{"compound": "Pt3Hf2", "space_group": "#139", "method": "r2SCAN meta-GGA", "DOS at EF with SOC [per eV per atom]": 0.41, "cohesive energy including spin-orbit coupling [eV atom⁻¹]": 6.66}
{"compound": "Fe3Ni6Al", "space_group": "P21/m", "method": "r2SCAN meta-GGA", "density of states at the Fermi level [per eV per atom]": 0.58}
{"compound": "WNbCe2N6", "space_group": "#14", "method": "r2SCAN meta-GGA", "bare Drude plasma energy [eV]": 2.23, "smallest principal Drude plasma energy ħω_p [eV]": 2.08, "lowest plasmon energy [eV]": 13.94, "αs (opaque sample) [%]": 59, "luminous transmittance T_lum for a 10 nm thin film [%]": 30, "hyperbolic bandwidth [eV]": 0.00}
{"compound": "Pu2LiBr6", "space_group": "#162", "method": "r²SCAN+rVV10", "minimum lithium–bromine bond distance d_min [Å]": 2.80, "minimum plutonium–bromine bond distance d_min [Å]": 2.94}
{"compound": "Pd5PtIn2", "space_group": "Pbam", "method": "r2SCAN meta-GGA", "E_form [eV atom⁻¹]": -0.47}
{"compound": "Cs2TaBr2Cl4", "space_group": "I4/mmm", "method": "r²SCAN+rVV10", "energy above hull (E_hull) [meV per atom]": 0.0, "cohesive energy of the solid [eV atom⁻¹]": 3.90, "ρ [g cm⁻³]": 4.42, "spin-orbit-corrected formation energy per atom [eV atom⁻¹]": -1.886}
{"compound": "K2MnCl4·2H2O", "space_group": "#121", "method": "r²SCAN+U shifted to the HSE06 gap", "long-wavelength refractive index": 1.64, "high-frequency dielectric constant ε∞": 2.69, "real part of the complex refractive index at 589 nm": 1.66, "long-wavelength refractive-index anisotropy": 0.044, "Δn(589 nm)": 0.048, "reciprocal dispersive power": 47}
{"compound": "Al2CuAgS4", "space_group": "#121", "system": "magnesium dopant on a copper site", "method": "HSE06 hybrid DFT", "remark": "further charges may be stable", "ε(1+/1-) − Ev [eV]": 2.48, "Ec − ε(1+/1-) [eV]": 0.10}
{"compound": "HfBi2BaO6", "space_group": "#146", "system": "shear strain of +2.25% between the [0001] and [1-100] directions", "method": "HSE06 hybrid DFT", "calculated Eg (direct) [eV]": 4.183, "strain energy [meV per atom]": 0.300, "shear stress τ [GPa]": 0.020}
{"compound": "Ca2Mn(AsO4)2·2H2O", "space_group": "#14", "method": "r²SCAN+U", "maximum sphere-projected spin moment [Bohr magnetons]": 4.25, "stabilization energy of the best altermagnetic state over the best competing magnetic state [meV per magnetic atom]": -1.9}
{"compound": "MnK2Si4O10", "space_group": "#2", "method": "r²SCAN+U", "electron band mass [m₀]": 0.52}
{"compound": "Cs3LiCu2Br8", "space_group": "C2/m", "method": "r²SCAN+U+rVV10", "avg. Bader charge (Cs) [e]": 0.86, "avg. Bader charge (Li) [e]": 0.91, "avg. Bader charge (Cu) [e]": 0.78, "avg. Bader charge (Br) [e]": -0.63}
{"compound": "InHg2RbF8", "space_group": "#2", "method": "r²SCAN+SOC", "valence-band spin-splitting energy [meV]": 0.00, "linear-in-k valence-band spin-splitting parameter [eV Å]": 0.00, "SOC-induced conduction-band spin splitting [meV]": 0.00, "spin-splitting coefficient α for conduction electrons [eV Å]": 0.00}
{"compound": "RuTa2Zr", "space_group": "#71", "method": "r2SCAN meta-GGA", "E_form [eV atom⁻¹]": -0.30}
{"compound": "MoCaF6", "space_group": "#148", "method": "r²SCAN+U shifted to the HSE06 gap", "calculated excess of the optical onset over the energy gap [eV]": 0.13, "direct absorption edge (α = 10 μm⁻¹) [eV]": 5.77, "direct absorption coefficient at 589 nm [per μm]": 0.00, "ideal solar cell efficiency η (thickness L = 0.5 μm, direct absorption) [%]": 1.9}
{"compound": "Pd3La2", "space_group": "#64", "method": "r2SCAN meta-GGA", "density of states at the Fermi level [per eV per atom]": 0.61}
{"compound": "Th6Cd23", "space_group": "Fm-3m", "system": "(111) surface", "method": "r2SCAN meta-GGA", "surface energy γ [J m-2]": 0.92}
{"compound": "CrTiSi2C4", "space_group": "P3m1", "method": "MACE-MPA-0 (machine-learned potential)", "lowest q = 0 optical phonon frequency ν_opt (minus sign if imaginary) [cm⁻¹]": 92.06}
{"compound": "Sr2CuAu6Sn", "space_group": "C2/m", "method": "r2SCAN meta-GGA", "occupation n_5p per Sn atom": 3.3, "Sn 5p-band center vs. EF (occupied states) [eV]": -3.18}
{"compound": "AlBe2LiS4", "space_group": "#121", "method": "r2SCAN meta-GGA", "energy above hull (E_hull) [meV per atom]": 56, "cohesive energy of the solid [eV atom⁻¹]": 4.37, "ρ [g cm⁻³]": 2.24}
{"compound": "SnCoK2O4", "space_group": "#82", "method": "r²SCAN+U", "energy above hull (E_hull) [meV per atom]": 46, "ρ [g cm⁻³]": 4.04, "spin-orbit-corrected formation energy per atom [eV atom⁻¹]": -1.671}
{"compound": "Pt3MnTe8", "space_group": "#166", "method": "r²SCAN+rVV10", "Mn atomic magnetic moment μ(Mn) [Bohr magnetons]": 3.67}
{"compound": "NbSe2Br2", "space_group": "#12", "system": "temp. 300 K", "method": "r²SCAN+rVV10", "median group velocity of heat-carrying phonons along the direction of lowest thermal conductivity [km s⁻¹]": 1.2, "median relaxation time of heat-carrying phonons along the lowest-κ direction [ps]": 43}
{"compound": "Cs2W3O12Te", "space_group": "#173", "method": "rVV10", "shear modulus of a randomly oriented polycrystal [GPa]": 31.6, "isotropic modulus of elasticity E [GPa]": 80.6, "Poisson coefficient ν in the isotropic approximation": 0.277, "C11 [GPa]": 155, "C12 [GPa]": 60.5, "C13 [GPa]": 32.8}
{"compound": "Ga5Mn2Sc", "space_group": "#139", "method": "r²SCAN+rVV10", "highest magnetic moment on any atom [Bohr magnetons]": 3.33, "magnetization [T]": 0.00, "unsigned degree of spin polarisation at EF [%]": 0.00, "E(lowest non-FM order) − E(FM) [meV per magnetic atom]": -12}
{"compound": "La3Mn2C6", "space_group": "P63/m", "method": "r2SCAN meta-GGA", "orbital-resolved DOS at EF for La 5d (eV⁻¹ per La atom)": 0.039, "orbital-resolved DOS at EF for La 4f (eV⁻¹ per La atom)": 0.010, "orbital-resolved DOS at EF for Mn 3d (eV⁻¹ per Mn atom)": 0.053, "orbital-resolved DOS at EF for C 2p (eV⁻¹ per C atom)": 0.021}
{"compound": "MgTi2Pd3", "space_group": "P4/mmm", "method": "EAM (force field)", "remark": "doubtful: it relaxed to a cell whose proportions differ from the given one's by over 8%", "lowest q = 0 optical phonon frequency ν_opt (minus sign if imaginary) [cm⁻¹]": 60.71}
{"compound": "TiPtTe4", "space_group": "P-3m1", "system": "Bi substituting for Pt, 1 in 4", "method": "r2SCAN meta-GGA", "remark": "doubtful: it includes the strain energy of another functional's geometry", "ΔE_sub [eV]": 2.03}
{"compound": "HoCu3Fe4O12", "space_group": "Im-3", "method": "r²SCAN+U", "shear modulus of elasticity [GPa]": 102, "E-modulus [GPa]": 264, "ν": 0.29, "ρ [g cm⁻³]": 6.43, "bulk modulus (K) [GPa]": 212, "Ranganathan–Ostoja-Starzewski anisotropy index": 0.00}
{"compound": "ZnMg2BaSe4", "space_group": "#63", "method": "r²SCAN+rVV10", "VB1–VB2 splitting [eV]": 0.10}
{"compound": "Fm-3m Cu(111) on I41/amd LuPO4(100)", "method": "r²SCAN+rVV10 with HSE06 band edges", "remark": "this method failed a lab check: a barrier's change between two metals on one substrate", "Ec − EF at the interface [eV]": 3.71, "EF − Ev at the interface [eV]": 4.58}
{"compound": "Be3ZnRbF9", "space_group": "#188", "system": "aluminum dopant on a beryllium site", "method": "r²SCAN with HSE06 band edges", "ε(1+/1-) − Ev [eV]": 6.57, "Ec − ε(1+/1-) [eV]": 2.23}